Calculated properties

SrRh2(SeO3)4 (space group P2/m), holes
functional: HSE06 with spin–orbit coupling
thermoelectric power at 900 K and a carrier density of 1e+18 cm⁻³: 774 uV/K
thermoelectric power at 900 K and a carrier density of 1e+19 cm⁻³: 575 uV/K
thermoelectric power at 900 K and a carrier density of 1e+20 cm⁻³: 377 uV/K
thermoelectric power at 900 K and a carrier density of 1e+21 cm⁻³: 178 uV/K

Ta3Ga2 (space group P4/mbm), electrons in the conduction band
functional: r2SCAN with spin–orbit coupling
remark: The undoped crystal's own electrons and holes change the coefficient by 10 μV/K or more up to 10²¹ per cm³ at 300 K, up to 10²¹ at 600 K and up to 10²¹ at 900 K, and the second set's often at heavier doping and lower temperature too. Those values, of which some even have their sign reversed, hang on the overlap, and on giving electrons and holes the same relaxation time. HSE06 gives these bands no gap
thermoelectric power at 900 K and a carrier density of 1e+18 cm⁻³: 24 uV/K
thermoelectric power at 900 K and a carrier density of 1e+19 cm⁻³: 24 uV/K
thermoelectric power at 900 K and a carrier density of 1e+20 cm⁻³: 24 uV/K
thermoelectric power at 900 K and a carrier density of 1e+21 cm⁻³: 25 uV/K

Li2SnSe3 (space group Cc), electrons in the conduction band
functional: r2SCAN with spin–orbit coupling
thermoelectric power at 900 K and a carrier density of 1e+18 cm⁻³: -592 uV/K
thermoelectric power at 900 K and a carrier density of 1e+19 cm⁻³: -397 uV/K
thermoelectric power at 900 K and a carrier density of 1e+20 cm⁻³: -225 uV/K
thermoelectric power at 900 K and a carrier density of 1e+21 cm⁻³: -101 uV/K

Mg4Se3S (space group R3m), electrons
functional: r2SCAN with spin–orbit coupling
thermoelectric power at 900 K and a carrier density of 1e+18 cm⁻³: -462 uV/K
thermoelectric power at 900 K and a carrier density of 1e+19 cm⁻³: -270 uV/K
thermoelectric power at 900 K and a carrier density of 1e+20 cm⁻³: -128 uV/K

triclinic Ca5(AsO4)3F apatite, hole carriers
functional: r2SCAN with spin–orbit coupling
remark: The holes are so heavy that they may hop rather than move in bands, which the calculation assumes
thermoelectric power at 900 K and a carrier density of 1e+18 cm⁻³: 869 uV/K
thermoelectric power at 900 K and a carrier density of 1e+19 cm⁻³: 670 uV/K
thermoelectric power at 900 K and a carrier density of 1e+20 cm⁻³: 472 uV/K
thermoelectric power at 900 K and a carrier density of 1e+21 cm⁻³: 273 uV/K

BaCa2BiAs (space group P4mm), electrons in the conduction band
functional: r2SCAN with spin–orbit coupling
thermoelectric power at 900 K and a carrier density of 1e+18 cm⁻³: -597 uV/K
thermoelectric power at 900 K and a carrier density of 1e+19 cm⁻³: -403 uV/K
thermoelectric power at 900 K and a carrier density of 1e+20 cm⁻³: -232 uV/K
thermoelectric power at 900 K and a carrier density of 1e+21 cm⁻³: -115 uV/K

ordered Sn0.5Si0.5Se2 (space group P-42c), electrons in the conduction band
functional: r2SCAN with spin–orbit coupling
remark: The undoped crystal's own electrons and holes change the coefficient by 10 μV/K or more up to 10¹⁸ per cm³ at 900 K, and the second set's often at heavier doping and lower temperature too. Those values hang on the gap, and on giving electrons and holes the same relaxation time. r2SCAN usually makes a gap too narrow. HSE06 gives these bands a gap of 1.22 eV
thermoelectric power at 900 K and a carrier density of 1e+18 cm⁻³: -370 uV/K
thermoelectric power at 900 K and a carrier density of 1e+19 cm⁻³: -276 uV/K
thermoelectric power at 900 K and a carrier density of 1e+20 cm⁻³: -135 uV/K

OsSbTe (space group P21/c), electrons in the conduction band
functional: HSE06 with spin–orbit coupling
thermoelectric power at 900 K and a carrier density of 1e+18 cm⁻³: -731 uV/K
thermoelectric power at 900 K and a carrier density of 1e+19 cm⁻³: -550 uV/K
thermoelectric power at 900 K and a carrier density of 1e+20 cm⁻³: -356 uV/K
thermoelectric power at 900 K and a carrier density of 1e+21 cm⁻³: -182 uV/K

MgMoTeO6 (space group P21212), electrons in the conduction band
functional: HSE06 with spin–orbit coupling
thermoelectric power at 900 K and a carrier density of 1e+18 cm⁻³: -779 uV/K
thermoelectric power at 900 K and a carrier density of 1e+19 cm⁻³: -580 uV/K
thermoelectric power at 900 K and a carrier density of 1e+20 cm⁻³: -383 uV/K
thermoelectric power at 900 K and a carrier density of 1e+21 cm⁻³: -190 uV/K

Ag3PSe4 (space group I-42m), holes
functional: r2SCAN with spin–orbit coupling
remark: The undoped crystal's own electrons and holes change the coefficient by 10 μV/K or more up to 10¹⁸ per cm³ at 600 K and up to 10¹⁹ at 900 K, and the second set's often at heavier doping and lower temperature too. Those values, of which some even have their sign reversed, hang on the gap, and on giving electrons and holes the same relaxation time. r2SCAN usually makes a gap too narrow. HSE06 gives these bands a gap of 1.29 eV
thermoelectric power at 900 K and a carrier density of 1e+18 cm⁻³: -141 uV/K
thermoelectric power at 900 K and a carrier density of 1e+19 cm⁻³: 470 uV/K
thermoelectric power at 900 K and a carrier density of 1e+20 cm⁻³: 393 uV/K
thermoelectric power at 900 K and a carrier density of 1e+21 cm⁻³: 198 uV/K

RbOH (space group Cmc21), electrons in the conduction band
functional: HSE06 with spin–orbit coupling
thermoelectric power at 900 K and a carrier density of 1e+18 cm⁻³: -521 uV/K
thermoelectric power at 900 K and a carrier density of 1e+19 cm⁻³: -325 uV/K
thermoelectric power at 900 K and a carrier density of 1e+20 cm⁻³: -145 uV/K

OsPS (space group P21/c), hole carriers
functional: HSE06 with spin–orbit coupling
thermoelectric power at 900 K and a carrier density of 1e+18 cm⁻³: 794 uV/K
thermoelectric power at 900 K and a carrier density of 1e+19 cm⁻³: 597 uV/K
thermoelectric power at 900 K and a carrier density of 1e+20 cm⁻³: 399 uV/K
thermoelectric power at 900 K and a carrier density of 1e+21 cm⁻³: 203 uV/K